Calculated properties

cubic Zn6CuRhSr2 (Fm-3m) by r²SCAN -> imaginary part of the interband dielectric function at 3 eV 14, imaginary part of the interband dielectric function at 5 eV 5.4
trigonal Rh2MoZr3 (P-3m1) by r²SCAN -> imaginary part of the interband dielectric function at 3 eV 21, imaginary part of the interband dielectric function at 5 eV 14
cubic Mn7SrO12 (Im-3) by r2SCAN+U -> imaginary part of the interband dielectric function at 0.5 eV 7.8, imaginary part of the interband dielectric function at 0.75 eV 8.9, imaginary part of the interband dielectric function at 1 eV 7.5, imaginary part of the interband dielectric function at 1.25 eV 4.4, imaginary part of the interband dielectric function at 1.5 eV 2.3, imaginary part of the interband dielectric function at 2 eV 3.3
hexagonal IrRu3 (P63/mmc) by r²SCAN -> imaginary part of the interband dielectric function at 3 eV 32, imaginary part of the interband dielectric function at 5 eV 8.8
Ti4CuZn5 (P4/mmm) by r²SCAN -> imaginary part of the interband dielectric function at 0.5 eV 53, imaginary part of the interband dielectric function at 0.75 eV 36, imaginary part of the interband dielectric function at 1 eV 25, imaginary part of the interband dielectric function at 1.25 eV 21, imaginary part of the interband dielectric function at 1.5 eV 20, imaginary part of the interband dielectric function at 2 eV 16
tetragonal Sn2InPd9 (P4/mmm) by r²SCAN -> imaginary part of the interband dielectric function at 3 eV 11, imaginary part of the interband dielectric function at 5 eV 5.1
tetragonal GdSi2 (gadolinium disilicide) (I41/amd) by r²SCAN -> imaginary part of the interband dielectric function at 0.5 eV 102, imaginary part of the interband dielectric function at 0.75 eV 57, imaginary part of the interband dielectric function at 1 eV 46, imaginary part of the interband dielectric function at 1.25 eV 35, imaginary part of the interband dielectric function at 1.5 eV 27, imaginary part of the interband dielectric function at 2 eV 17
tetragonal Pt8V (I4/mmm) by r²SCAN -> imaginary part of the interband dielectric function at 0.5 eV 112, imaginary part of the interband dielectric function at 0.75 eV 91, imaginary part of the interband dielectric function at 1 eV 105, imaginary part of the interband dielectric function at 1.25 eV 73, imaginary part of the interband dielectric function at 1.5 eV 56, imaginary part of the interband dielectric function at 2 eV 30
tetragonal Ga4PtNi3Y2 (P-4m2) by r²SCAN -> imaginary part of the interband dielectric function at 0.5 eV 95, imaginary part of the interband dielectric function at 0.75 eV 61, imaginary part of the interband dielectric function at 1 eV 39, imaginary part of the interband dielectric function at 1.25 eV 24, imaginary part of the interband dielectric function at 1.5 eV 17, imaginary part of the interband dielectric function at 2 eV 13
Nb5In (Cmmm) by r²SCAN -> imaginary part of the interband dielectric function at 3 eV 19, imaginary part of the interband dielectric function at 5 eV 13
tetragonal GaZr2Y2Sb (I4mm) by r²SCAN -> imaginary part of the interband dielectric function at 3 eV 11, imaginary part of the interband dielectric function at 5 eV 7.1
hexagonal Al3Au2NiHf3 (P-62m) by r²SCAN -> imaginary part of the interband dielectric function at 0.5 eV 37, imaginary part of the interband dielectric function at 0.75 eV 41, imaginary part of the interband dielectric function at 1 eV 46, imaginary part of the interband dielectric function at 1.25 eV 37, imaginary part of the interband dielectric function at 1.5 eV 26, imaginary part of the interband dielectric function at 2 eV 21
orthorhombic SnRh2Y6 (Immm) by r²SCAN -> imaginary part of the interband dielectric function at 3 eV 12, imaginary part of the interband dielectric function at 5 eV 6.5
Sr2Mg3Au4Al (P-4m2) by r²SCAN -> imaginary part of the interband dielectric function at 0.5 eV 97, imaginary part of the interband dielectric function at 0.75 eV 57, imaginary part of the interband dielectric function at 1 eV 37, imaginary part of the interband dielectric function at 1.25 eV 26, imaginary part of the interband dielectric function at 1.5 eV 20, imaginary part of the interband dielectric function at 2 eV 12
orthorhombic Bi2InBa2 (Cmc21) by r2SCAN+rVV10 -> imaginary part of the interband dielectric function at 3 eV 14, imaginary part of the interband dielectric function at 5 eV 5.8
tetragonal Pt2YGeSi (P4/nmm) by r²SCAN -> imaginary part of the interband dielectric function at 3 eV 9.5, imaginary part of the interband dielectric function at 5 eV 8.5